Calculated properties

* ordered Si₀.₅Sn₀.₅ (space group P3m1): PBEsol calculated minimum vertical band gap 0.311 eV
* ordered Mg₀.₅Hg₀.₅Se (space group P3m1): WC calculated minimum vertical band gap 0.302 eV
* WSn₂S₄Se₂ (space group P3m1), on the lattice of WV2S4Se2: HSE06+D3(BJ) (remark: doubtful) calculated minimum vertical band gap 1.153 eV
* CuBiSF₂ (space group Cmcm): r²SCAN calculated minimum vertical band gap 2.084 eV
* SrPdO3 (space group C2/m), -1% biaxial strain in the (010) plane: optB86b-vdW calculated minimum vertical band gap 1.679 eV
* SnSe2 (space group I-42d): HSE06 calculated minimum vertical band gap 2.323 eV; vs expt.: SnSe2 (phase not stated): smallest direct gap = 1.97 eV (single crystal, 77 K, allowed direct transitions, n-type, optical absorption)
* CH6N4O4 (space group P21/c): HSE06+D3 calculated minimum vertical band gap 3.705 eV
* ordered Mg₀.₂₅Cd₀.₇₅S₀.₇₅Se₀.₂₅ (space group P3m1), +1.2% biaxial strain in the (0001) plane: r²SCAN calculated minimum vertical band gap 1.576 eV
* Mg2GeSiAs4 (space group I-42m): HSE06 calculated minimum vertical band gap 0.522 eV
* ordered Cd₀.₆Zn₀.₄Se₀.₆Te₀.₂S₀.₂ (space group Cm): HSE06 calculated minimum vertical band gap 1.324 eV
* Cs₂FCl (space group R3̄m): r²SCAN calculated minimum vertical band gap 5.631 eV
* C3H6N2S (space group P21/c), at 0.5 GPa: HSE06+D3(BJ) calculated minimum vertical band gap 4.897 eV